Simulation summary

HfTi2Te4 (C2/m)
functional: r2SCAN meta-GGA
mean field temperature: 167 K
Curie Weiss temperature: 167 K
magnon bandwidth: 162 meV

monoclinic SrLa5F17 (Cm)
functional: r2SCAN meta-GGA
remark: has imaginary modes; without LO-TO splitting
highest zone-center phonon frequency: 441 cm-1

Mo2Sn3Pb (Fmm2)
functional: PET-OMat-S (machine-learned potential)
transverse speed of sound in a polycrystal: 2.622 km/s
elastic Debye temperature: 310.6 K

rhombohedral AgSn2Sb (R3m)
functional: GGA-PBEsol
formation energy: 0.07 eV/atom

monoclinic K2CePaSe4 (P2/m)
functional: r2SCAN+rVV10
formation energy: -1.78 eV/atom

rhombohedral Mg2Ta2Ir3 (R-3m)
functional: r2SCAN meta-GGA
interband ε2 (0.5 eV): 32
interband ε2 (0.75 eV): 23
interband ε2 (1 eV): 18
interband ε2 (1.25 eV): 14
interband ε2 (1.5 eV): 12
interband ε2 (2 eV): 21

monoclinic Sr4Ir2Zn3 (C2/m)
functional: r2SCAN meta-GGA
nearest neighbours (Ir–Zn): 2.52 Å
nearest neighbours (Sr–Ir): 2.94 Å

orthorhombic scandium chromite (Pnma), oxygen 1s core state
functional: HSE06 hybrid DFT
binding energy from the valence band top: 527.33 eV

RbAc2CoO5 (P4/mbm)
functional: r2SCAN+U
magnetisation: 0.16 T

orthorhombic CaN6 (Fddd), point defect Se_{N} (2-fold site), 1 in 36
functional: PBEsol+D3(BJ)
net spin moment of the cell: 1 μB
largest spin moment on one atom: 0.270 μB

monoclinic Na5PuO4 (C2/m)
functional: r2SCAN meta-GGA
net magnetic moment: 0.00 μB/atom

Ba2Mg3InGe4 (P-4m2)
functional: r2SCAN meta-GGA
shear modulus: 29.8 GPa
Young's modulus: 74.0 GPa
Poisson ratio: 0.24
density: 4.97 g/cm³
hydrostatic bulk modulus: 47.8 GPa
universal anisotropy index: 0.11

CaYZnIn (F-43m)
functional: r2SCAN meta-GGA
states at the Fermi level per eV per atom of its element (Ca 3d): 0.44
states at the Fermi level per eV per atom of its element (Y 4d): 0.65
states at the Fermi level per eV per atom of its element (Zn 3d): 0.005
states at the Fermi level per eV per atom of its element (In 5s): 0.020
states at the Fermi level per eV per atom of its element (In 5p): 0.18

rhombohedral CaNi(SeO4)2 (R-3)
functional: r2SCAN+U
nearest neighbours (Se–O): 1.65 Å
nearest neighbours (Ni–O): 2.07 Å
nearest neighbours (Ca–O): 2.80 Å

CaCoPt2Si2 (Cmmm)
functional: r2SCAN meta-GGA
width of hyperbolic range: 0.00 eV
mean interband ε2 from 800 to 2500 nm: 20

trigonal HfTa3Cr8 (P3m1)
functional: r2SCAN meta-GGA
colour CIELAB (L*): 83
colour CIELAB (a*): -1
colour CIELAB (b*): -2
colour CIELAB (C*): 2